Simulation summary

Within DFT-r2SCAN, Sr₅Ga₂Ge in I4/mcm is found to have an E_hull of 39 meV/atom, a cohesive energy of 2.78 eV per atom, a N(EF) of 0.48 per eV per atom, a band-structure Sommerfeld coefficient γ_band of 9.04 mJ/(mol K²) and a mass density of 3.96 g/cc.

K₂S in Fm3̄m was studied in DFT (LDA), where its lowest q = 0 optical phonon frequency ν_opt (minus sign if imaginary) equals 133.7 cm⁻¹, its mean linear expansion coefficient α at 300 K equals 22.94 ppm/°C, its Grüneisen parameter at 300 K equals 1.268, its Cp at 300 K equals 73.92 J/(mol K) and its entropy at 298.15 K equals 114.36 J/(mol K). Measurements on it find a heat capacity of 74.7 J/(mol K) (298 K).

Within PET-OMAD-S (machine-learned potential), Cu₂GeTe₃ in Imm2 is found to have a lowest q = 0 optical phonon frequency ν_opt (minus sign if imaginary) of 42.84 cm⁻¹, a mean linear expansion coefficient α at 300 K of 8.604 ppm/°C, a Grüneisen parameter at 300 K of 0.943, a Cp at 300 K of 145.14 J/(mol K) and an entropy at 298.15 K of 251.64 J/(mol K). As measured, Cu2GeTe3 (phase not stated) has a standard entropy of 236 J/(mol K) (298 K, EMF).

CoMoAs₂ in P6₃/mmc was studied in PBEsol+DMFT, where its Sommerfeld coefficient equals 6.356 mJ/(mol K²).

ZrRh₈ in I4/mmm was studied in PBEsol+DMFT, where its Sommerfeld coefficient equals 29.223 mJ/(mol K²).

Within DFT-r2SCAN, Ti₃Te₂Se₂ in C2/m is found to have an E_hull of 64 meV/atom, a cohesive energy of 4.43 eV per atom, a N(EF) of 0.43 per eV per atom, a band-structure Sommerfeld coefficient γ_band of 7.14 mJ/(mol K²), a mass density of 5.91 g/cc and an energy of formation including the spin-orbit interaction of -1.050 eV per atom.

Sc₄In in I4/m was studied in DFT-r2SCAN, where its E_hull equals 84 meV/atom, its cohesive energy equals 3.92 eV per atom, its N(EF) equals 0.75 per eV per atom, its band-structure Sommerfeld coefficient γ_band equals 8.80 mJ/(mol K²) and its mass density equals 4.13 g/cc.

Within r2SCAN+U, melilite-type Ba₂FeGe₂O₇ is found to have a CV at 50 K of 62 J/(mol K), a CV at 100 K of 126 J/(mol K), a CV at 200 K of 197 J/(mol K), a CV at 298 K of 235 J/(mol K), a CV at 600 K of 278 J/(mol K) and a CV at 1000 K of 292 J/(mol K).